First-principles data

Crystal & Symmetry & System & Method & Upper edge divided by lower edge of the lowest-frequency gap in the phonon spectrum computed with a machine-learning force field (1 without a gap) & ZPE (MLIP) [meV per atom] & Vibrational entropy at 298 K by a learned potential [J/(mol K)] & Average vibrational frequency of Ge from a machine-learning potential [1/cm] & rms displacement of Ge along one axis at 298 K from a machine-learned potential [Å] \\
\hline
NbMgGe & #62 & element: Ge & a learned potential, harmonic, on a structure that the potential relaxed and DFT didn't & 1.05 & 38.5 & 85.5 & 182 & 0.074 \\